We ran r2SCAN on Y8GaAs3Se4 (R-3m, rhombohedral) (remark: metallic, and in good metals electrons carry most of the heat) and found that its bulk over shear modulus is 1.50, its longitudinal sound speed is 5.07 km/s, its transverse sound speed is 3.01 km/s, its mean sound speed is 3.34 km/s, its Debye temperature is 341 K and its minimum lattice thermal conductivity is 0.73 W/(m K).
We ran r²SCAN+rVV10 on hexagonal Sm(0001) on top of hexagonal Pr(0001) and found that its work of separation is 1.95 J/m², its shortest distance across is 3.56 Å and its contact potential is -0.04 eV.